First-principles data

We ran HSE06 hybrid DFT on SnCr5Se8 [Cm] and found that its theoretical gap of one spin is 1.69 eV.